DFT results

When a sulfur self-interstitial in Cs2Ni3S4 [P6_3/mmc] is calculated with r2SCAN+rVV10 with HSE06 band edges (remark: further charges may be stable), the number of unpaired electrons per defect of charge 0 is 0.00 and the number of unpaired electrons per defect of charge -1 is 1. When NaZnAsO4 [P63] is calculated with DFT-HSE06, the E_f is -1.6 eV atom⁻¹.